Simulation summary

Crystal  Symmetry  Case  Functional  Result
PbLuCuSe3  Cmcm  -  hybrid DFT (HSE06)  computed band gap Eg 1.85 eV
ScInAl2N4  P-4m2  at 2.5 GPa  BLYP  V/N 13.0 Å^3/atom
orthorhombic Pd2 Te2 Y7  Imm2  -  DFT (r2SCAN)  computed band gap Eg 0.00 eV
Y2Ag2Te3Se  Cm  electrons  HSE06 + spin-orbit coupling  max. power factor/τ (Seebeck magnitude ≥ 100 μV/K, T = 600 K) 17 ×10¹⁰ W/(m K² s)
rhombohedral Bi6 O8 S1  R-3  n-type conduction  HSE06 + spin-orbit coupling  maximum power factor per unit relaxation time (PF/τ) at room temperature 9.1 ×10¹⁰ W/(m K² s); maximum power factor per unit relaxation time (PF/τ) at 600 K 22 ×10¹⁰ W/(m K² s); maximum power factor per unit relaxation time (PF/τ) at 900 K 30 ×10¹⁰ W/(m K² s)
trigonal Be2 Li5 Si2  P-3m1  (0001) slab  DFT (r2SCAN)  surface energy γ 0.56 J/m^2
SrNi2Si2N  I4/mmm  +2% uniaxial strain along [100]  hybrid DFT (HSE06)  density of states within about 0.2 eV of the Fermi energy 0.237 states/eV per atom; energy relative to the unstrained structure 1.653 meV/atom; uniaxial tensile stress (negative in compression) 1.967 GPa
triclinic C9H6FeO8  P-1  -  r2SCAN+rVV10  average Bader charge of Fe 0.94 e; average Bader charge of H 0.07 e; average Bader charge of C 0.89 e; average Bader charge of O -1.18 e